{"compound": "Ni6Y3Si2", "space_group": "Im-3m", "method": "DFT (r2SCAN)", "EFG tensor eigenvalue Vzz for Y [×10²¹ V/m²]": 6.20, "electric field gradient asymmetry η at the yttrium nucleus": 0.00, "EFG tensor eigenvalue Vzz for Ni [×10²¹ V/m²]": 1.82, "electric field gradient asymmetry η at the nickel nucleus": 0.26, "Ni quadrupolar coupling magnitude [MHz]": 7.13, "highest nuclear quadrupole resonance frequency of nickel [MHz]": 3.60}